Within r2SCAN+U+rVV10 shifted to the HSE06 gap, Li2Mn3I8 (R-3m) is found to have an onset of direct absorption at 1 per μm of 3.89 eV, a calculated onset above band gap of 0.40 eV, an onset of direct absorption at 10 per μm of 4.41 eV, a direct absorption at 589 nm of 0.00 per μm and an efficiency of an ideal solar cell 0.5 μm thick by direct absorption of 0.2 %.

Within DFT (r2SCAN), Fe8Al (R-3) is found to have a volume of 11.9 Å³/atom.

TaAlC2 (P4/mmm) was studied in HISS+SOC, where its density of states within about 0.2 eV of the Fermi level equals 0.114 states/eV per atom.

Within r2SCAN+rVV10, hexagonal ScB2(10-11) deposited on hexagonal Al5C3N(0001) is found to have a shortest distance across of 1.88 Å and an interface dipole of 0.938 eV.

Mo2Re3O2N8H5 (P3m1) was studied in r2SCAN+rVV10, where its density equals 8.22 g/cm³, its energy above competing phases equals 11 meV/atom, its cohesive energy equals 5.19 eV/atom and its states at Fermi level equals 0.03 per eV per atom.

Within hybrid DFT (HSE06), La on Hf's site in amorphous HfSiO4 (remark: this method missed its lab check; a learned potential made the glass) is found to have a standard deviation over sites of the vertical level above valence band (charge 0 to -1) of 0.44 eV.

La2MgNi3Sb4 (P-4m2) was studied in DFT (r2SCAN), where its field gradient Vzz (La) equals 2.69 ×10²¹ V/m², its field gradient's asymmetry (La) equals 0.37, its quadrupole coupling size (La) equals 13.4 MHz, its highest NQR line (La) equals 2.83 MHz, its field gradient Vzz (Mg) equals -0.36 ×10²¹ V/m² and its field gradient's asymmetry (Mg) equals 0.00.

Within DFT (r2SCAN), Mg9In4 (I4/m) is found to have a resistivity times mean free path along worst axis of 12.8 ×10⁻¹⁶ Ω m².

Ba vacancy in BaP8 (P-1) (in the growth that favours it most) was studied in r2SCAN with HSE06 band edges (remark: further charges may be stable), where its formation energy with Fermi level at valence band top (charge -1) equals 2.98 eV and its formation energy with Fermi level at valence band top (charge -2) equals 3.29 eV.

Within r2SCAN+rVV10, Ba4ZnGa (P4/mmm) is found to have an absorption of a small sphere in water (400 to 700 nm) of 36 μm²/μm³ and an absorption of a small sphere in water (700 to 1350 nm) of 8.4 μm²/μm³.

cubic ZrMo2(100) deposited on tetragonal Sr2TiO4(001) was studied in r2SCAN+rVV10, where its shortest distance across equals 2.03 Å and its interface dipole equals 1.93 eV.

Within r2SCAN+rVV10, SiPN3 (Cc) is found to have a density of 3.03 g/cm³, an energy above competing phases of 6 meV/atom and a cohesive energy of 5.41 eV/atom.

chalcopyrite CaGeN2(001) deposited on monoclinic InGa3N4(010) [wurtzite (11-20)] was studied in r2SCAN+rVV10, where its work of separation equals 3.06 J/m², its shortest distance across equals 1.89 Å and its interface dipole equals -1.85 eV.

Within r2SCAN+rVV10, RhBi3 (Im-3) is found to have a states at the Fermi level of 0.057 per eV per atom.

monoclinic Al2O3(100) deposited on cubic NiAl(110) was studied in r2SCAN+rVV10 (remark: this method missed its lab check), where its static permittivity of the film along the normal equals 8.12.

Within DFT (r2SCAN), SmMg2H7 (P41212) is found to have a bulk over shear modulus of 1.46, a longitudinal sound speed of 5.93 km/s, a transverse sound speed of 3.55 km/s, a mean sound speed of 3.93 km/s, a Debye temperature of 563 K and a minimum lattice thermal conductivity of 1.7 W/(m K).